DFT results

monoclinic C6H16Cl2N2Pd (Cc) / r2SCAN+rVV10 / electron effective mass m* 4.30 mₑ
tetragonal Be2SnSiAs4 (I-4) / r2SCAN + SOC (remark: The undoped crystal's own electrons and holes change the coefficient by 10 μV/K or more up to 10¹⁸ per cm³ at 900 K, and the second set's often at heavier doping and lower temperature too. Those values hang on the gap, and on giving electrons and holes the same relaxation time. r2SCAN usually makes a gap too narrow. HSE06 gives these bands a gap of 1.20 eV) / intrinsic Seebeck coefficient at 600 K 19 μV K⁻¹ / intrinsic Seebeck coefficient at 900 K 43 μV K⁻¹
tetragonal CaZrV2O8 (I-4m2), O monovacancy, on the 8i (0.32, 0, 0.06) site / DD-RSH-CAM (remark: further charges may be stable) / trap level Et − Ev (2+/+) 2.91 eV / trap depth Ec − Et (2+/+) 2.44 eV / trap level Et − Ev (+/0) 4.83 eV / donor ionization energy (+/0) 0.52 eV
Mg3WAu12 (P4/mmm), on the lattice of Mg3WPt12 / DFT-PBEsol / computed electronic band gap 0.00 eV
hexagonal rubidium hexafluorogermanate (P63mc) / DFT (r2SCAN) / dNN(Ge–F) 1.80 angstrom / dNN(Rb–F) 2.94 angstrom
monoclinic MnZrSe3 (P21/m) / r2SCAN+rVV10 and PBEsol+U / frequency of the highest polar LO mode 257 cm^-1
orthorhombic Na2CaMoF8 (Pmmm) / r2SCAN+U / magnetic polarization J 0.16 T
Na3MnNp2N6 (C2/m) / DFT (r2SCAN) / largest magnetic moment from the spin density integrated over an atomic sphere 3.32 Bohr magnetons
orthorhombic Cu2ZnGa (Pmmn) / DFT (r2SCAN) / shear modulus μ 55.9 GPa / Young's modulus 147 GPa / Poisson ratio 0.31 / theoretical density 8.51 g/cm^3 / incompressibility K 129 GPa / universal anisotropy 0.20
rhombohedral Pa2H2SeS2 (R-3m) / r2SCAN+rVV10 / computed VBM-to-CBM gap of the insulating spin channel 2.57 eV
cubic K4CdGa12Sb6P4 (I-43m), temperature: 900, bands: hse06, carriers: electrons, doping: 19 / strained cells' levels (r2SCAN, without spin-orbit coupling) / CBM deformation potential E_def 1.5 eV
tetragonal Sr6Al7O16F (I-42d), Cl incorporated on the O sublattice, 16e (0.07, 0.19, 0.31) / hybrid DFT (HSE06) / trap level Et − Ev (+/0) 4.06 eV / donor ionization energy (+/0) 1.20 eV / acceptor ionization energy (0/−) 4.12 eV / trap depth Ec − Et (0/−) 1.15 eV
monoclinic IrRhGe2 (P21/c), superlattice period 2 + 2 / DFT-PBEsol / electronic density of states near the Fermi level (within about 0.4 eV) 0.501 states/eV per atom
monoclinic vanadium(V) oxide (C2/m) / r2SCAN+rVV10 / computed electronic band gap 1.91 eV [experiment: V2O5 (orthorhombic, Pmmn): optical gap = 2.2 eV (single crystal, optical absorption edge)]
orthorhombic KCu2NbSe4 (Ama2), Mg incorporated on the Cu sublattice, 4a site (0, 0, 0.26), most favorable growth conditions for the defect / r2SCAN+rVV10 with HSE06 band edges / formation energy in the +1 charge state with the Fermi level at the valence band maximum 0.32 eV / formation energy in the 0 charge state with the Fermi level at the valence band maximum 1.74 eV / formation energy in the -1 charge state with the Fermi level at the valence band maximum 3.82 eV
monoclinic K(H3PO4)(H2PO4) (P21/c) / DFT (r2SCAN) / 46 component of the elastic stiffness tensor in Voigt notation 0.9 GPa
tetragonal Rh5Cu (P4/mmm), P = 16 GPa / PET-OMat-S (machine-learned potential) / average volume per atom 12.9 Å^3/atom
trigonal TlCeCdBr6 (P-31c) / r2SCAN+U / Vzz(Tl) -1.28 ×10²¹ V/m² / asymmetry parameter of the electric field gradient at Tl 0.00 / Vzz(Cd) -0.54 ×10²¹ V/m² / asymmetry parameter of the electric field gradient at Cd 0.00 / Vzz(Br) -12.6 ×10²¹ V/m² / asymmetry parameter of the electric field gradient at Br 0.84
monoclinic C2H3AuClN (P21/m), P = 2 GPa / G0W0+BSE / binding energy E_bind of the lowest momentum-direct exciton 0.859 eV / lowest bright exciton energy 4.382 eV / 589 nm refractive index with excitonic contributions included 2.011
monoclinic potassium hydroxide (P21/c) / DFT (r2SCAN) / computed electronic band gap 4.56 eV
ScSbSe3 (P21/m), Zr on Sc's site / hybrid DFT (HSE06) (remark: further charges may be stable) / trap level Et − Ev (+/−) 0.94 eV / trap depth Ec − Et (+/−) 0.20 eV / trap level Et − Ev (−/2−) 0.96 eV / trap depth Ec − Et (−/2−) 0.17 eV
rhombohedral Hf3Mn4Al (R-3m) / PET-OMat-S (machine-learned potential) / K0 142 GPa
trigonal TlYMgBr6 (P-31c) / r2SCAN+rVV10 / effective mass of conduction electrons within the a–b plane 1.2 mₑ / me* along c 2.2 mₑ
orthorhombic BaSrMgAs2 (Cmc21), CB electrons / HSE06 + SOC / maximum power factor per unit relaxation time (PF/τ) for Seebeck magnitudes ≥ 100 μV/K at room temperature 3.6 ×10¹⁰ W/(m K² s) / maximum power factor per unit relaxation time (PF/τ) for Seebeck magnitudes ≥ 100 μV/K at 600 K 9.7 ×10¹⁰ W/(m K² s) / maximum power factor per unit relaxation time (PF/τ) for Seebeck magnitudes ≥ 100 μV/K at 900 K 22 ×10¹⁰ W/(m K² s)
tetragonal KAg3Cl4 (I-42m) / hybrid DFT (HSE06) / computed direct band gap 2.56 eV / bandgap calculated with spin–orbit coupling (SOC) 2.24 eV
triclinic BaAl2ZrO6 (P-1) / DFT (r2SCAN) / ΔEf -3.44 eV per atom
Mo(110) on CaZrO3(001) (orthorhombic perovskite structure) / r2SCAN+rVV10 (remark: this method failed a lab check: a work of adhesion's change between two substrates) / work of separation 1.94 J/m^2 / min(W_sep, 2γ_metal) 1.94 J/m^2 / θc 115 deg
trigonal YMg2Rh3 (P-3m1) / DFT (r2SCAN) / L* 80 / a* value -2 / colour coordinate b* 5 / CIE 1976 a,b chroma 6
tetragonal Y2CoNi4Si3 (P-4m2), uniaxial strain ∥ [100]: -1% / SOGGA / average volume per atom 14.2 Å^3/atom
rhombohedral BaSrIrCu (R3m) / r2SCAN+rVV10 / imaginary dielectric function ε2 (interband only) at 0.5 eV 30 / imaginary dielectric function ε2 (interband only) at 0.75 eV 53 / imaginary dielectric function ε2 (interband only) at 1 eV 30 / imaginary dielectric function ε2 (interband only) at 1.25 eV 16 / imaginary dielectric function ε2 (interband only) at 1.5 eV 13 / imaginary dielectric function ε2 (interband only) at 2 eV 12
orthorhombic Cs2LiSnBr5 (Cmc21) / r2SCAN+rVV10 / average QTAIM atomic volume of Cs 38.3 Å^3 / average QTAIM atomic volume of Li 4.1 Å^3 / average QTAIM atomic volume of Sn 24.0 Å^3 / average QTAIM atomic volume of Br 43.4 Å^3
zinc-blende gallium arsenide (F-43m), S incorporated on the As sublattice next to B incorporated on the Ga sublattice / hybrid DFT (HSE06) / pairing energy for (B_{Ga}-S_{As})^{•} from B_{Ga}^{×} + S_{As}^{•} (energy cost of separating the pair) -0.38 eV / pairing energy for (B_{Ga}-S_{As})^{×} from B_{Ga}^{×} + S_{As}^{•} + e⁻ (energy cost of separating the pair) -0.22 eV